Calculated properties

With r2SCAN with HSE06 band edges, we obtain for a Se interstitial (Se_i) in tetragonal thorium oxide selenide (ThOSe) [No. 129] (remark: further charges may be stable) a (+2/0) CTL above the VBM of 0.35 eV and a (+2/0) CTL below the CBM of 1.26 eV.

With r2SCAN with HSE06 band edges, we obtain for a H interstitial (H_i) in monoclinic Zn4O(AsO4)2 [No. 14] a (+1/0) CTL above the VBM of 3.77 eV and a (+1/0) CTL below the CBM of 0.04 eV.

With hybrid DFT (HSE06), we obtain for B replacing Si (B_Si) in monoclinic Al2Si2O7 [No. 15] (remark: further charges may be stable) a (0/-1) CTL above the VBM of 1.72 eV and a (0/-1) CTL below the CBM of 5.46 eV.

Calculations on Hf replacing Al complexed with Zr replacing Al (Hf_Al–Zr_Al) in aluminium nitride (AlN) with PBE0 (remark: at or just beyond a band edge in HSE06) yield a (-1/-2) CTL above the VBM of 5.99 eV and a (-1/-2) CTL below the CBM of 0.34 eV.

Calculations on Na on Rb's site in Rb3PdH5 [P4/mbm] (site 4h at 0.18 0.68 0.5) with r2SCAN with HSE06 band edges yield a (+2/0) CTL above the VBM of 1.27 eV and a (+2/0) CTL below the CBM of 2.53 eV.

With DFT (r2SCAN), we obtain for W replacing Hf (W_Hf) in ordered Hf0.5Zr0.5O2 [No. 7] (compositionally ordered alloy) (remark: some electrons of W_Hf(-3) may be the host's own) a (-1/-3) CTL above the VBM of 4.14 eV.

With DD-RSH-CAM, we obtain for Co on Ti's site in NaNdTiO4 [P4/nmm] (remark: The perfect crystal gains by a distortion that a defect or a carrier set off in another calculation, so it is probably unstable at 0 K, and these numbers are for the undistorted form; 4f levels left out) a (+2/-1) CTL above the VBM of 1.36 eV, a (+2/-1) CTL below the CBM of 4.63 eV, a (-1/-2) CTL above the VBM of 4.17 eV and a (-1/-2) CTL below the CBM of 1.83 eV.

With hybrid DFT (HSE06), we obtain for a H interstitial (H_i) in orthorhombic Al4SnO7 [No. 31] a (+1/-1) CTL above the VBM of 3.34 eV and a (+1/-1) CTL below the CBM of 1.33 eV.

With hybrid DFT (HSE06), we obtain for Cl on O's site in Hf3TiO8 [P-1] (site 2i at 0.43 0.66 0.92) (remark: further charges may be stable) a (+1/0) CTL above the VBM of 3.52 eV and a (+1/0) CTL below the CBM of 1.15 eV.

With r2SCAN with HSE06 band edges, we obtain for Zr replacing Y (Zr_Y) in y-YDS (remark: further charges may be stable) a (+1/0) CTL above the VBM of 5.31 eV, a (+1/0) CTL below the CBM of 1.77 eV, a (0/-2) CTL above the VBM of 6.08 eV, a (0/-2) CTL below the CBM of 0.99 eV and a (-2/-3) CTL below the CBM of 0.52 eV.

Calculations on a Si interstitial (Si_i) in monoclinic Ba2SiSe4 [No. 11] with r2SCAN+rVV10 with HSE06 band edges yield a (+4/+2) CTL above the VBM of 0.10 eV, a (+4/+2) CTL below the CBM of 3.15 eV, a (+2/0) CTL above the VBM of 1.37 eV, a (+2/0) CTL below the CBM of 1.88 eV, a (0/-1) CTL above the VBM of 1.81 eV and a (0/-1) CTL below the CBM of 1.44 eV.

With r2SCAN+rVV10 with HSE06 band edges, we obtain for Cd vacancy in AgCd2GaSe4 [I-42m] (remark: further charges may be stable) a (-1/-2) CTL above the VBM of 0.73 eV and a (-1/-2) CTL below the CBM of 0.72 eV.

Calculations on a Cd vacancy (V_Cd) in monoclinic Cu2CdGeTe2Se2 [No. 5] with r2SCAN+rVV10 with HSE06 band edges yield a (0/-1) CTL above the VBM of 0.04 eV, a (0/-1) CTL below the CBM of 0.75 eV, a (-1/-2) CTL above the VBM of 0.15 eV and a (-1/-2) CTL below the CBM of 0.64 eV.

With hybrid DFT (HSE06), we obtain for Li replacing Hg (Li_Hg) in orthorhombic ordered Hg0.25Zn0.75Te [No. 31] a (0/-1) CTL above the VBM of 0.05 eV and a (0/-1) CTL below the CBM of 1.59 eV.

Calculations on F replacing O complexed with a Si vacancy (F_O–V_Si) in sinoite (disilicon dinitride oxide) with hybrid DFT (HSE06) yield a (-1/-2) CTL above the VBM of 2.79 eV and a (-1/-2) CTL below the CBM of 3.81 eV.

With hybrid DFT (HSE06), we obtain for Cr replacing Y (Cr_Y) in trigonal yttrium oxide sulfide a (+1/0) CTL above the VBM of 1.13 eV, a (+1/0) CTL below the CBM of 3.01 eV, a (0/-1) CTL above the VBM of 1.69 eV, a (0/-1) CTL below the CBM of 2.45 eV, a (-1/-2) CTL above the VBM of 4.12 eV and a (-1/-2) CTL below the CBM of 0.02 eV.

Calculations on O replacing N (O_N) in monoclinic barium diazide (Ba(N3)2) [No. 11] (2e (0.78, 0.25, 0.58)) with hybrid DFT (HSE06) yield a (+1/0) CTL above the VBM of 2.07 eV, a (+1/0) CTL below the CBM of 3.02 eV, a (0/-1) CTL above the VBM of 3.02 eV and a (0/-1) CTL below the CBM of 2.07 eV.

Calculations on a H interstitial (H_i) in tetragonal calcium selenogallate (CaGa2Se4) [No. 97] with DD-RSH-CAM yield a (+1/-1) CTL above the VBM of 2.10 eV and a (+1/-1) CTL below the CBM of 1.02 eV.

Calculations on a Si interstitial (Si_i) in molybdenite (molybdenum(IV) sulfide) [No. 194] with r2SCAN+rVV10 with HSE06 band edges yield a (+2/+1) CTL above the VBM of 0.81 eV and a (+2/+1) CTL below the CBM of 0.66 eV.

Calculations on a P interstitial (P_i) in tetragonal BeSiP2 [No. 122] with DD-RSH-CAM (remark: further charges may be stable) yield a (+1/-1) CTL above the VBM of 1.31 eV and a (+1/-1) CTL below the CBM of 0.63 eV.

With hybrid DFT (HSE06), we obtain for Al replacing Ge (Al_Ge) in trigonal barium tetragermanate (BaGe4O9) [No. 150] (at (0, 0, 0), Wyckoff 1a) (remark: The perfect crystal gains by a distortion that a defect or a carrier set off in another calculation, so it is probably unstable at 0 K, and these numbers are for the undistorted form) a (0/-1) CTL above the VBM of 0.99 eV and a (0/-1) CTL below the CBM of 4.25 eV.

Calculations on P replacing Si (P_Si) in tetragonal silicon dioxide (SiO2) [No. 122] with r2SCAN with HSE06 band edges (remark: further charges may be stable) yield a (+1/-1) CTL above the VBM of 6.29 eV and a (+1/-1) CTL below the CBM of 1.42 eV.

Calculations on N replacing Te (N_Te) in tetragonal CsLiHgTe2 [No. 119] with r2SCAN+rVV10 with HSE06 band edges yield a (0/-1) CTL above the VBM of 0.96 eV and a (0/-1) CTL below the CBM of 0.54 eV.

With r2SCAN with HSE06 band edges, we obtain for an Ag interstitial (Ag_i) in orthorhombic Ag2GeS3 [No. 36] a (+1/-1) CTL above the VBM of 1.46 eV and a (+1/-1) CTL below the CBM of 0.17 eV.

Calculations on Y vacancy in YInO3 [P63cm] (site 4b at 1/3 2/3 0.04) with r2SCAN with HSE06 band edges yield a (-2/-3) CTL above the VBM of 1.80 eV and a (-2/-3) CTL below the CBM of 1.77 eV.

Calculations on Sn replacing Sb (Sn_Sb) in hexagonal SrCuSb [No. 194] with hybrid DFT (HSE06) yield a (0/-1) CTL above the VBM of 0.00 eV and a (0/-1) CTL below the CBM of 0.40 eV.

Calculations on F on Se's site in CdSe [P63mc] (site 2b at 1/3 2/3 0.44) with hybrid DFT (HSE06) yield a (+1/0) CTL above the VBM of 1.54 eV and a (+1/0) CTL below the CBM of 0.02 eV.

Calculations on N on O's site in Cu2ScInO4 [P-3m1] (site 2d at 1/3 2/3 0.41) with r2SCAN with HSE06 band edges (remark: further charges may be stable) yield a (0/-1) CTL above the VBM of 0.62 eV and a (0/-1) CTL below the CBM of 1.49 eV.

With r2SCAN+rVV10 with HSE06 band edges, we obtain for a Te antisite on the Se site (Te_Se) in monoclinic Ba2GeTe2Se2 [No. 11] a (+1/0) CTL above the VBM of 0.02 eV and a (+1/0) CTL below the CBM of 1.54 eV.

Calculations on P replacing S (P_S) in orthorhombic iridium sesquisulfide (Ir2S3) [No. 60] (Wyckoff 4c, x = 0, y = 0.55, z = 0.25) with r2SCAN with HSE06 band edges yield a (0/-1) CTL above the VBM of 0.04 eV and a (0/-1) CTL below the CBM of 1.74 eV.

With r2SCAN with HSE06 band edges, we obtain for Co replacing Zr (Co_Zr) in monoclinic zirconium oxide a (0/-1) CTL above the VBM of 1.42 eV, a (0/-1) CTL below the CBM of 3.79 eV, a (-1/-2) CTL above the VBM of 2.40 eV, a (-1/-2) CTL below the CBM of 2.80 eV, a (-2/-3) CTL above the VBM of 5.13 eV and a (-2/-3) CTL below the CBM of 0.08 eV.

Calculations on F replacing O (F_O) in trigonal ordered Ge0.75Si0.25O2 [No. 154] (Wyckoff 6c, x = 0.19, y = 0.55, z = 0.92) with r2SCAN with HSE06 band edges yield a (+1/-1) CTL above the VBM of 3.98 eV and a (+1/-1) CTL below the CBM of 1.87 eV.